Simulation summary

Ga2Ni2MgLa (P-3m1, #164)
functional: DFT-r2SCAN
energy of formation: -0.5 eV per atom

GaAgZnCa (F-43m, #216)
functional: MS2
energy of formation: -0.2 eV per atom

CuFe2Zr3 (P4/mmm, #123)
functional: DFT-r2SCAN
energy of formation: -0.1 eV per atom

Sn9Ag2Ba3 (Immm, #71)
functional: DFT-r2SCAN
energy of formation: -0.4 eV per atom

calcite-type cadmium carbonate
functional: HSE06+D3
energy of formation: -1.4 eV per atom
measured: formation enthalpy = -754 kJ/mol (trigonal)

HfGd2S5 (Pnma, #62)
functional: DFT-r2SCAN
energy of formation: -2.2 eV per atom

V2MoIr (P4/mmm)
functional: RPA@r2SCAN
energy of formation: -0.4 eV per atom

Rh2Nb6Ta (C2/m, #12)
functional: DFT-r2SCAN
energy of formation: -0.2 eV per atom

manganese sulfate (Cmcm, #63)
functional: DFT-PBEsol
energy of formation: -1.5 eV per atom
measured: formation enthalpy = -1.8402 eV/atom (298 K)

Rh4Cu3SrO12 (Im-3, #204)
functional: DFT-r2SCAN
energy of formation: -1.1 eV per atom

Ga4AuBa2Ge3 (P-4m2, #115)
functional: DFT-r2SCAN
energy of formation: -0.5 eV per atom

ordered Mg7Ga0.5Al0.5 (P-6m2, #187)
functional: DFT-r2SCAN
energy of formation: 0.0 eV per atom

rock-salt magnesium sulfide (Fm-3m, #225)
functional: DFT-HSE06
energy of formation: -1.6 eV per atom
measured: formation enthalpy = -346 kJ/mol (298.15 K)

Y2SrH8 (Immm, #71)
functional: DFT-r2SCAN
energy of formation: -0.7 eV per atom

CsClF2 (R-3m, #166)
functional: DFT-HSE06
remark: doubtful: it relaxed to a cell whose proportions differ from the given one's by over 8%
energy of formation: -1.7 eV per atom

BaSr4 (R-3m)
functional: DFT-r2SCAN
energy of formation: 0.0 eV per atom

RuIn26N27 (F-43m, #216)
functional: DFT-HSE06
energy of formation: 0.1 eV per atom

ordered Ta0.5Nb0.5C (I4_1/amd, #141)
functional: DFT-r2SCAN
energy of formation: -0.7 eV per atom

Ba3U2VS9 (P-3m1)
functional: r2SCAN+rVV10
energy of formation: -2.0 eV per atom

K2PO4 (P2_1/c, #14)
functional: DFT-r2SCAN
energy of formation: -2.2 eV per atom

Ir2WTi3 (Cmmm, #65)
functional: DFT-r2SCAN
energy of formation: -0.7 eV per atom

nitrogen trifluoride (Fd-3, #203)
functional: r2SCAN+rVV10
energy of formation: -0.6 eV per atom

SnPo (F-43m, #216)
functional: RPA@r2SCAN
energy of formation: 0.2 eV per atom

SnGe2Sb (C2/m)
functional: r2SCAN+rVV10
energy of formation: 0.0 eV per atom

Ti6CuTe2 (P-62m)
functional: DFT-PBEsol
energy of formation: -0.4 eV per atom

In2PbICl5 (P1)
functional: DFT-PBEsol
energy of formation: -1.0 eV per atom

Cs5Cd2Tl11 (Amm2)
functional: DFT-r2SCAN
energy of formation: -0.2 eV per atom

C16H14Cl2N2O2 (P-1, #2)
functional: r2SCAN+rVV10
energy of formation: -0.1 eV per atom

W1−xNbx (x = 0.5) (Im-3m, #229), substitutionally disordered alloy
functional: DFT-r2SCAN
energy of formation: 0.0 eV per atom

Nb6GeSb (P-4m2, #115), (2,2) superlattice
functional: DFT-r2SCAN
energy of formation: -0.3 eV per atom

RhMoP (Pnma, #62)
functional: DFT-r2SCAN
energy of formation: -0.6 eV per atom

tetravanadium heptoxide (P-1, #2)
functional: HSEsol
energy of formation: -2.7 eV per atom
measured: formation enthalpy = -635 kcal/mol (298 K)